ZnCoSnF6 (P312) | r²SCAN+U | bulk/shear modulus ratio: 3.41 | longitudinal wave speed cL: 4.78 km s⁻¹ | vt: 2.20 km s⁻¹ | average sound velocity: 2.48 km s⁻¹ | θD: 305 K | minimum lattice thermal conductivity κ_min: 0.88 W/m-K
TaNiRhZn (I-4m2) | r2SCAN (remark: doubtful) | phonon-limited basal-plane resistivity at 300 K: 22.43 μΩ·cm | c-axis electron-phonon resistivity at 300 K: 45.90 μΩ·cm | total EPC strength λ: 0.057 | electron mean free path at 300 K: 45.52 nm
Rb3CuPd2F9 (C2/m) | r²SCAN shifted to the HSE06 gap | long-wavelength limit of the optical refractive index n∞: 1.83 | electronic part of the relative permittivity (εel): 3.35 | refractive index n (λ = 589 nm): 1.94 | double refraction at long wavelengths: 0.073 | optical birefringence at 589 nm: 0.082 | Abbe's number: 8.6
CsLiPb2Br6 (R3) | r²SCAN shifted to the HSE06 gap + spin-orbit coupling | ordinary refractive index at 589 nm: 2.28 | c-axis refractive index at 589 nm: 2.33
CsRb2Te2 (Cmcm) | r²SCAN+rVV10 | imaginary part of the interband dielectric function at 3 eV: 3.7 | imaginary part of the interband dielectric function at 5 eV: 4.7
Sc6ZnAl3 (P21/m) | r2SCAN | average Bader volume of Sc: 13.8 Å3 | average Bader volume of Zn: 29.0 Å3 | average Bader volume of Al: 30.2 Å3
Pb3CrO6 (Cmc21) | r²SCAN+rVV10 shifted to the HSE06 gap | long-wavelength limit of the optical refractive index n∞: 2.39 | electronic part of the relative permittivity (εel): 5.72 | refractive index n (λ = 589 nm): 2.67 | double refraction at long wavelengths: 0.133 | optical birefringence at 589 nm: 0.282 | direct absorption onset at α = 1 μm⁻¹: 2.31 eV
EuHfO3Cl (C2/m) | r2SCAN | nearest-neighbour Hf–O distance: 1.99 angstrom | nearest-neighbour Eu–O distance: 2.24 angstrom | nearest-neighbour Eu–Cl distance: 2.88 angstrom
ZrTi (Amm2), (100) face, Zr2Ti3-terminated, with Zr3Ti2 beneath and, on the other side, Zr3Ti2-terminated, with Zr2Ti3 beneath | r2SCAN | avg. surface energy γs: 1.90 J/m2 | mean direction-averaged surface stress (tensile positive): 1.7 N/m
CuRhSe4 (P2/m) | r2SCAN | E_f: -0.34 eV atom⁻¹
Ag3UI2Cl6 (C2/m) | r²SCAN+U shifted to the HSE06 gap | n(589 nm) at 31° from the a axis: 2.29 | refractive index nb at 589 nm: 2.59 | n at 589 nm along the indicatrix axis 38° from the crystallographic c axis: 2.79
monoclinic silver(I) carbonate | r2SCAN | average electron effective mass: 0.72 m_0